Boltzmann equation in r²SCAN, with Se's mass set to 127.6 predicts that tetragonal EuLi2Se4Si (I-42m, No. 121) (temperature: 300, mass of: Se, mass: 127.6) (remark: without scattering by spins) has a mean lattice thermal conductivity at 300 K by the Boltzmann equation in r2SCAN, with one element's mass changed of 2.09 W/(m K), a lattice thermal conductivity in its best direction at 300 K by the Boltzmann equation in r2SCAN, with one element's mass changed of 2.25 W/(m K), a lattice thermal conductivity in its worst direction at 300 K by the Boltzmann equation in r2SCAN, with one element's mass changed of 1.77 W/(m K), a ratio of the best direction's lattice thermal conductivity to the worst's at 300 K by the Boltzmann equation in r2SCAN, with one element's mass changed of 1.27, a mean lattice thermal conductivity with one isotope of each element at 300 K by the Boltzmann equation in r2SCAN, with one element's mass changed of 2.17 W/(m K) and a lattice thermal conductivity along a at 300 K by the Boltzmann equation in r2SCAN, with one element's mass changed of 2.25 W/(m K). Boltzmann equation in r²SCAN, with Li's mass set to 23 predicts that orthorhombic LiN3Si2 (Cmc2_1, No. 36) (temperature: 300, mass of: Li, mass: 23.0) has a mean lattice thermal conductivity at 300 K by the Boltzmann equation in r2SCAN, with one element's mass changed of 30.45 W/(m K), a lattice thermal conductivity in its best direction at 300 K by the Boltzmann equation in r2SCAN, with one element's mass changed of 33.30 W/(m K), a lattice thermal conductivity in its worst direction at 300 K by the Boltzmann equation in r2SCAN, with one element's mass changed of 26.09 W/(m K), a ratio of the best direction's lattice thermal conductivity to the worst's at 300 K by the Boltzmann equation in r2SCAN, with one element's mass changed of 1.28, a mean lattice thermal conductivity with one isotope of each element at 300 K by the Boltzmann equation in r2SCAN, with one element's mass changed of 31.23 W/(m K) and a mean width of the phonons, as a share of their frequency, at 300 K by the Boltzmann equation in r2SCAN, with one element's mass changed of 0.98 %. Boltzmann equation in r²SCAN, with Nd's mass set to 247 gives orthorhombic BiNdO6Te (P2_12_12_1, No. 19) (temperature: 300, mass of: Nd, mass: 247.0) a mean lattice thermal conductivity at 300 K by the Boltzmann equation in r2SCAN, with one element's mass changed of 1.90 W/(m K), a lattice thermal conductivity in its best direction at 300 K by the Boltzmann equation in r2SCAN, with one element's mass changed of 1.97 W/(m K), a lattice thermal conductivity in its worst direction at 300 K by the Boltzmann equation in r2SCAN, with one element's mass changed of 1.83 W/(m K), a ratio of the best direction's lattice thermal conductivity to the worst's at 300 K by the Boltzmann equation in r2SCAN, with one element's mass changed of 1.08, a mean lattice thermal conductivity with one isotope of each element at 300 K by the Boltzmann equation in r2SCAN, with one element's mass changed of 1.91 W/(m K) and a mean width of the phonons, as a share of their frequency, at 300 K by the Boltzmann equation in r2SCAN, with one element's mass changed of 2.48 %. Boltzmann equation in r²SCAN, with Li's mass set to 39.1 gives orthorhombic Li2O2Pt (Immm, No. 71) (temperature: 300, mass of: Li, mass: 39.1) a mean lattice thermal conductivity at 300 K by the Boltzmann equation in r2SCAN, with one element's mass changed of 8.56 W/(m K), a lattice thermal conductivity in its best direction at 300 K by the Boltzmann equation in r2SCAN, with one element's mass changed of 13.53 W/(m K), a lattice thermal conductivity in its worst direction at 300 K by the Boltzmann equation in r2SCAN, with one element's mass changed of 5.55 W/(m K), a ratio of the best direction's lattice thermal conductivity to the worst's at 300 K by the Boltzmann equation in r2SCAN, with one element's mass changed of 2.44, a mean lattice thermal conductivity with one isotope of each element at 300 K by the Boltzmann equation in r2SCAN, with one element's mass changed of 8.80 W/(m K) and a mean width of the phonons, as a share of their frequency, at 300 K by the Boltzmann equation in r2SCAN, with one element's mass changed of 2.37 %. Boltzmann equation in r²SCAN+rVV10, with Zn's mass set to 141.8 gives tetragonal MgS4Zn3 (I-42m, No. 121) (temperature: 300, mass of: Zn, mass: 141.8) a mean lattice thermal conductivity at 300 K by the Boltzmann equation in r2SCAN, with one element's mass changed of 13.83 W/(m K), a lattice thermal conductivity in its best direction at 300 K by the Boltzmann equation in r2SCAN, with one element's mass changed of 13.89 W/(m K), a lattice thermal conductivity in its worst direction at 300 K by the Boltzmann equation in r2SCAN, with one element's mass changed of 13.72 W/(m K), a ratio of the best direction's lattice thermal conductivity to the worst's at 300 K by the Boltzmann equation in r2SCAN, with one element's mass changed of 1.01, a mean lattice thermal conductivity with one isotope of each element at 300 K by the Boltzmann equation in r2SCAN, with one element's mass changed of 15.17 W/(m K) and a mean width of the phonons, as a share of their frequency, at 300 K by the Boltzmann equation in r2SCAN, with one element's mass changed of 0.80 %. Boltzmann equation in r²SCAN+rVV10, with Cs's mass set to 39.1 predicts that hexagonal CsS6VW2 (P-62m, No. 189) (temperature: 300, mass of: Cs, mass: 39.1) has a mean lattice thermal conductivity at 300 K by the Boltzmann equation in r2SCAN, with one element's mass changed of 9.18 W/(m K), a lattice thermal conductivity in its best direction at 300 K by the Boltzmann equation in r2SCAN, with one element's mass changed of 13.10 W/(m K), a lattice thermal conductivity in its worst direction at 300 K by the Boltzmann equation in r2SCAN, with one element's mass changed of 1.33 W/(m K), a ratio of the best direction's lattice thermal conductivity to the worst's at 300 K by the Boltzmann equation in r2SCAN, with one element's mass changed of 9.82, a mean lattice thermal conductivity with one isotope of each element at 300 K by the Boltzmann equation in r2SCAN, with one element's mass changed of 9.32 W/(m K) and a mean width of the phonons, as a share of their frequency, at 300 K by the Boltzmann equation in r2SCAN, with one element's mass changed of 0.56 %. Boltzmann equation in r²SCAN, with Ra's mass set to 137.3 predicts that trigonal Ca2O3Ra (P-3m1, No. 164) (temperature: 300, mass of: Ra, mass: 137.3) has a mean lattice thermal conductivity at 300 K by the Boltzmann equation in r2SCAN, with one element's mass changed of 3.08 W/(m K), a lattice thermal conductivity in its best direction at 300 K by the Boltzmann equation in r2SCAN, with one element's mass changed of 3.30 W/(m K), a lattice thermal conductivity in its worst direction at 300 K by the Boltzmann equation in r2SCAN, with one element's mass changed of 2.63 W/(m K), a ratio of the best direction's lattice thermal conductivity to the worst's at 300 K by the Boltzmann equation in r2SCAN, with one element's mass changed of 1.25, a mean lattice thermal conductivity with one isotope of each element at 300 K by the Boltzmann equation in r2SCAN, with one element's mass changed of 3.09 W/(m K) and a mean width of the phonons, as a share of their frequency, at 300 K by the Boltzmann equation in r2SCAN, with one element's mass changed of 4.49 %. Boltzmann equation in r²SCAN, with Al's mass set to 69.7 gives rhombohedral Al10MgO16 (R3m, No. 160) (temperature: 300, grain: 20, mass of: Al, mass: 69.7) a mean lattice thermal conductivity at 300 K by the Boltzmann equation in r2SCAN, with one element's mass changed of 20.74 W/(m K), a lattice thermal conductivity in its best direction at 300 K by the Boltzmann equation in r2SCAN, with one element's mass changed of 21.41 W/(m K), a lattice thermal conductivity in its worst direction at 300 K by the Boltzmann equation in r2SCAN, with one element's mass changed of 20.41 W/(m K), a ratio of the best direction's lattice thermal conductivity to the worst's at 300 K by the Boltzmann equation in r2SCAN, with one element's mass changed of 1.05, a mean lattice thermal conductivity with one isotope of each element at 300 K by the Boltzmann equation in r2SCAN, with one element's mass changed of 20.76 W/(m K) and a mean width of the phonons, as a share of their frequency, at 300 K by the Boltzmann equation in r2SCAN, with one element's mass changed of 1.14 %. Boltzmann equation in r²SCAN, with Mg's mass set to 65.4 predicts that orthorhombic CrMgO4 (Cmcm, No. 63) (temperature: 300, mass of: Mg, mass: 65.4) has a mean lattice thermal conductivity at 300 K by the Boltzmann equation in r2SCAN, with one element's mass changed of 7.58 W/(m K), a lattice thermal conductivity in its best direction at 300 K by the Boltzmann equation in r2SCAN, with one element's mass changed of 9.81 W/(m K), a lattice thermal conductivity in its worst direction at 300 K by the Boltzmann equation in r2SCAN, with one element's mass changed of 6.43 W/(m K), a ratio of the best direction's lattice thermal conductivity to the worst's at 300 K by the Boltzmann equation in r2SCAN, with one element's mass changed of 1.53, a mean lattice thermal conductivity with one isotope of each element at 300 K by the Boltzmann equation in r2SCAN, with one element's mass changed of 7.71 W/(m K) and a mean width of the phonons, as a share of their frequency, at 300 K by the Boltzmann equation in r2SCAN, with one element's mass changed of 1.96 %.